compound	symmetry	functional	result
tetragonal V3Mo2Rh	P4/mmm, No. 123	r2SCAN meta-GGA	mean Bader charge (V) 0.81 e; mean Bader charge (Mo) -0.61 e; mean Bader charge (Rh) -1.19 e
tetragonal HfCoRh4Zn2	P4/mmm, No. 123	r2SCAN meta-GGA	mean Bader charge (Hf) 1.74 e; mean Bader charge (Co) 0.49 e; mean Bader charge (Rh) -0.73 e; mean Bader charge (Zn) 0.33 e
orthorhombic Sr2Au5Sb3	Ibam, No. 72	r2SCAN+rVV10	mean Bader charge (Sr) 1.47 e; mean Bader charge (Au) -0.67 e; mean Bader charge (Sb) 0.13 e
tetragonal YRhBC	P4/nmm, No. 129	r2SCAN meta-GGA	mean Bader charge (Y) 1.91 e; mean Bader charge (Rh) -0.43 e; mean Bader charge (B) 0.76 e; mean Bader charge (C) -2.25 e